First-principles data

1. NiSi2 (Fm-3m): r2SCAN+rVV10 formation energy -0.36 eV/atom [experiment: formation enthalpy -94.2 kJ/mol, or -0.325 eV/atom (298 K)]
2. YPt2Tl (P63/mmc): r2SCAN formation energy -0.83 eV/atom